Within GW (G0W0 from PBEsol), NbIrPb (F-43m) is found to have a calculated lowest direct bandgap of 1.845 eV.